compound  space group  case  method  remark  result
BaCaAg2In2  P-3m1  -  DFT (r2SCAN)  metallic, and in good metals electrons carry most of the heat  B/G ratio 3.16; longitudinal sound velocity vL 3.06 km/s; transverse sound velocity 1.44 km/s; mean acoustic wave velocity 1.62 km/s; Debye temperature TD 158 K; minimum lattice thermal conductivity 0.35 W/(m K)
dicobalt chloride trihydroxide (Co2(OH)3Cl)  C2/m  (31-1) surface plane, top layer OHCl, then 2 Co, from the bulk band edges  r2SCAN+U  -  surface electron affinity (EA) 3.64 eV
Na2C6O4Br2·4H2O  P-1  -  r2SCAN+rVV10  -  bulk modulus K 27 GPa
Fr2AmBr4  I4/mmm  -  r2SCAN+rVV10  -  cell volume per atom 44.5 Å3/atom
Rb3ErNb2O8  P-3m1  -  DFT (r2SCAN)  -  density of states effective mass for electrons 1.8 m_e; CB effective density of states at 300 K 6e+19 per cm³; energy offset of the second conduction band from the first 0.00 eV; effective hole mass 3.9 m_e; hole density-of-states effective mass 8.9 m_e; 300 K effective density of valence-band states NV 6.6e+20 per cm³
Ca3YS4  Pmmm  -  DFT (r2SCAN)  -  zz component of the Y electric-field-gradient tensor in its principal axis system 1.99 ×10²¹ V/m²; Y quadrupolar asymmetry parameter ηQ 0.05
K2HgSeTe  P21/m  (100) surface, 15.9 Å film  hybrid DFT (HSE06)  -  calculated smallest direct gap 1.702 eV
Sr3AlO4F  I4/mcm  -  DFT (r2SCAN)  -  cell volume per atom 14.1 Å3/atom
AcGeIrO6  P-31c  -  DFT (r2SCAN)  -  per-atom electron population of the occupied Ge(4p) states 0.9; VBM-referenced center of mass of the occupied Ge 4p partial DOS -5.73 eV; per-atom electron population of the occupied Ir(5d) states 6.3; VBM-referenced center of mass of the occupied Ir 5d partial DOS -4.39 eV; per-atom electron population of the occupied O(2p) states 4.8; VBM-referenced center of mass of the occupied O 2p partial DOS -3.89 eV
InSnSe2  R-3m  -  r2SCAN+rVV10  -  DOS(EF) 0.46 per eV per atom
LaPdSn  P-62m  -  DFT (r2SCAN)  -  bulk modulus K 88 GPa
zinc-blende GaAs  F-43m  Fe on Ga's site  r2SCAN with HSE06 band edges  -  emission linewidth at 300 K for electron capture by the 0 charge state 0.20 eV
LiH2C5O4  P-1  -  DFT (r2SCAN)  -  stiffness coefficient c44 24.6 GPa; stiffness coefficient c55 16.3 GPa; stiffness coefficient c66 11.6 GPa; stiffness coefficient c14 -0.3 GPa; stiffness coefficient c15 -7.4 GPa; stiffness coefficient c16 0.0 GPa
indium oxide fluoride (InOF)  Pbcm  -  DFT (r2SCAN)  -  per-atom electron population of the occupied In(5s) states 0.5; VBM-referenced center of mass of the occupied In 5s partial DOS -5.04 eV; per-atom electron population of the occupied In(5p) states 0.6; VBM-referenced center of mass of the occupied In 5p partial DOS -3.46 eV; per-atom electron population of the occupied O(2p) states 4.9; VBM-referenced center of mass of the occupied O 2p partial DOS -2.05 eV
TlFe2Se2  Cmcm  (021) surface plane, top layer half a plane of Fe, then Se, from the bulk band edges  hybrid DFT (HSE06)  -  VBM depth below vacuum 4.32 eV
AgCu4In  F-43m  neutral copper-on-silver antisite defect, supercell size: 24 atoms  r2SCAN+D3(BJ)  -  DOS near EF (about ±0.4 eV) 0.338 states/eV per atom
ilmenite (iron titanium trioxide)  -  -  r2SCANh  -  orientation-averaged shear modulus G 70.4 GPa; aggregate Young's modulus 188 GPa; polycrystalline Poisson's ratio ν 0.337; single-crystal elastic constant C11 327 GPa; single-crystal elastic constant C12 173 GPa; single-crystal elastic constant C13 125 GPa
Ge5C3  Cm  +2% biaxial (001) strain at constant perpendicular cell length  DFT (r2SCAN)  -  frequency of the lowest Γ-point optical mode (negative values denote imaginary frequencies) 83.82 cm⁻¹
AgCu2O2(SO4)2  C2/m  -  DFT (r2SCAN)  -  bulk modulus under hydrostatic loading 32.1 GPa
P4/mmm NbIr(110) on Pm-3m BaZrO3(110)  -  -  r2SCAN+rVV10  this method failed a lab check: work of separation  interface separation energy 1.95 J/m2
Th2Ge3  Fmmm  spin-paired calculation  DFT (r2SCAN)  -  E_form -0.76 eV atom⁻¹
Y2AlS  Cmcm  -  DFT (r2SCAN)  -  stiffness coefficient c44 44.9 GPa; stiffness coefficient c55 83.4 GPa; stiffness coefficient c66 45.4 GPa
LaScS3  Pnma  -  DFT (r2SCAN)  without LO-TO splitting  highest-frequency Γ mode without LO–TO splitting 394 cm⁻¹
Bi4Te3Se3  R3m  -  r2SCAN shifted to the HSE06 gap+SOC  -  n(0) 5.50; optical dielectric constant 30.3; refractive index n (λ = 589 nm) 5.06; long-wavelength Δn 0.940; refractive-index anisotropy at 589 nm 0.912; energy at which direct absorption first reaches 1 per micrometre 0.31 eV